Computed values

DFT (PBEsol) run on trigonal AlAs3In5Sb3 in P3m1 finished: shear modulus (Hill average) = 23.60 GPa, Young's modulus (Hill average) = 61.19 GPa, elastic constant C11 = 85.46 GPa, elastic constant C12 = 35.31 GPa, elastic constant C13 = 28.92 GPa, elastic constant C33 = 93.73 GPa
MACE-MPA-0 (machine-learned potential) run on orthorhombic Al4IrNi2Ru in Pmm2 (remark: doubtful: the cell is unstable against strain in DFT) finished: shear modulus (Hill average) = 88.63 GPa, Young's modulus (Hill average) = 230.6 GPa, Poisson's ratio (Hill average) = 0.301, longitudinal speed of sound in a polycrystal = 6.103 km/s, transverse speed of sound in a polycrystal = 3.257 km/s, elastic Debye temperature = 462.1 K
DFT (PBEsol) run on triclinic Cd3MgSe6Zn2 in P1 finished: shear modulus (Hill average) = 18.74 GPa, Young's modulus (Hill average) = 50.49 GPa, highest zone-centre vibration of the computed cell = 278.4 cm⁻¹, energy of mixing from Mg2ZnSe3 and Cd2ZnSe3 in the Cc structure = 0.546 meV/atom, Poisson's ratio (Hill average) = 0.347, longitudinal speed of sound in a polycrystal = 3.921 km/s
r2SCAN meta-GGA run on In2Al3As4Sb in Imm2 finished: shear modulus (Hill average) = 35.33 GPa, Young's modulus (Hill average) = 89.53 GPa, Poisson's ratio (Hill average) = 0.267, Vickers hardness (empirical estimate) = 5.335 GPa, longitudinal speed of sound in a polycrystal = 4.902 km/s
r2SCAN meta-GGA run on rhombohedral Mo3Ni2V3 in R32 (remark: doubtful) finished: shear modulus (Hill average) = 109.1 GPa, Young's modulus (Hill average) = 283.1 GPa, highest zone-centre vibration of the computed cell = 314.4 cm⁻¹, energy of mixing from V3Ni and Mo3Ni in the Pm-3n structure = -24.94 meV/atom, Poisson's ratio (Hill average) = 0.297, longitudinal speed of sound in a polycrystal = 6.627 km/s
MACE-MPA-0 (machine-learned potential) run on CdHg5S2Se4 in P1 finished: shear modulus (Hill average) = 13.02 GPa, Young's modulus (Hill average) = 35.37 GPa, highest zone-centre vibration of the computed cell = 236.4 cm⁻¹, energy of mixing from Cd3SSe2 and Hg3SSe2 in the Cc structure = -0.240 meV/atom, Poisson's ratio (Hill average) = 0.358, longitudinal speed of sound in a polycrystal = 2.901 km/s
PET-OMAD-S (machine-learned potential) run on Zr2Ta2Pt in I4/mmm finished: shear modulus (Hill average) = 54.20 GPa, Young's modulus (Hill average) = 145.5 GPa, elastic constant C11 = 211.1 GPa, elastic constant C12 = 127.8 GPa, elastic constant C13 = 124.4 GPa, elastic constant C33 = 206.8 GPa
DFT (PBEsol) run on tetragonal CaGeMg in P4/nmm finished: shear modulus (Hill average) = 35.00 GPa, Young's modulus (Hill average) = 84.58 GPa, elastic constant C11 = 99.09 GPa, elastic constant C12 = 16.40 GPa, elastic constant C13 = 28.86 GPa, elastic constant C33 = 88.60 GPa